formula & space group & case & experiment & method & remark & theoretical band gap [eV] \\
\hline
C$_{4}$H$_{18}$Cl$_{3}$GdN$_{6}$O$_{8}$ & C2/c, #15 & - & - & DFT-HSE06 & - & 6.2 \\
V$_{5}$TaC$_{4}$ & P4/m, #83 & - & - & BLYP & - & 0.0 \\
C$_{20}$H$_{24}$N$_{2}$ & P-1, #2 & - & - & r²SCAN+rVV10 & - & 2.6 \\
BiZnSrF & P4/nmm, #129 & - & - & DFT-r2SCAN & - & 0.1 \\
AuPtCa$_{2}$N & P4/mmm, #123 & - & - & DFT-HSE06 & - & 0.0 \\
Al$_{4}$Pt$_{2}$V & R-3m, #166 & - & - & DFT-r2SCAN & - & 0.0 \\
In$_{2}$SiO$_{5}$ & P2$_{1}$/c, #14 & - & - & DFT-HSE06 & - & 3.7 \\
4H-ZnS & P63mc & at 7.5 GPa & ZnS (4H, P63mc) at ambient pressure: band gap 3.85 eV & evGW@r²SCAN & - & 4.4 \\
InCu$_{2}$BTe$_{2}$Se$_{2}$ & P1, #1 & - & - & HISS & - & 2.1 \\
Ca2MnO4 & I4/mmm & - & - & DFT-HSE06 & not the ground state & 1.3 \\
CuAl4Sb4Te & Cm & - & - & DFT-PBEsol & - & 0.0 \\
Tl$_{6}$SI$_{4}$ & P4/mnc, #128 & - & band gap 2.1 eV & vdW-DF2 & - & 1.8 \\
Ni$_{3}$ZnO$_{4}$ & Pm-3n, #223 & - & - & DFT-PBEsol & - & 0.0 \\
SnSrSe$_{2}$ & Pmn2$_{1}$, #31 & - & - & r²SCAN+rVV10 & - & 0.8 \\
In$_{2}$Sr$_{2}$BaAs$_{4}$ & C2/m, #12 & - & - & DFT-HSE06 & - & 0.4 \\
Cu$_{3}$K$_{3}$As$_{2}$ & R-3m, #166 & - & - & DFT-HSE06 & - & 2.0 \\
Pb$_{4}$SrSe$_{2}$S$_{3}$ & Immm, #71 & - & - & evGW0@PBEsol & - & 1.3 \\
CoMn$_{2}$Cr & Fm-3m, #225 & +2.4% biaxial strain in the (110) plane, other dimensions held & - & DFT (LDA) & doubtful & 0.0 \\
Li4CoFe3(PO4)4 & Pm & - & - & DFT-HSE06 & - & 3.4 \\
Al$_{2}$Fr$_{2}$As$_{2}$O$_{7}$ & Imm2, #44 & - & - & DFT-r2SCAN & - & 4.0 \\
Tl$_{3}$La$_{7}$N$_{2}$ & Cmmm, #65 & - & - & DFT-r2SCAN & - & 0.0 \\
BiSn$_{2}$Ga & I-42d, #122 & - & - & r²SCAN+rVV10 & - & 0.0 \\
GaRhZr$_{4}$(1 0 0) & I422, #97 & 13.3 Å film & - & HSE12 & - & 0.0 \\
AlB$_{2}$N$_{3}$ & Cm, #8 & at 5 GPa & - & DFT-HSE06 & - & 4.0 \\
Ba3Er4O9 & R32 & - & - & DFT-HSE06 & 4f levels left out & 4.8 \\
LaLuZrGa2 & I-4m2 & at 8 GPa & - & DFT-PBEsol & - & 0.0 \\
PuKRb$_{2}$F$_{6}$ & C2/m, #12 & - & - & DFT-HSE06 & - & 3.4 \\
Cs2Li4AsSb & Pmm2 & - & - & DD-r²SCANH & - & 1.8 \\
ordered Hf$_{0.5}$Zr$_{0.5}$Si & Amm2, #38 & - & - & DFT-HSE06 & - & 0.0 \\
NiIrMo$_{2}$ & Pmmm, #47 & - & - & DFT-HSE06 & - & 0.0 \\
AlAgRhTi & I-4m2, #119 & - & - & HSE12s & - & 0.0 \\
InCuMgTe$_{2}$S & Cm, #8 & - & - & DFT-HSE06 & - & 0.7 \\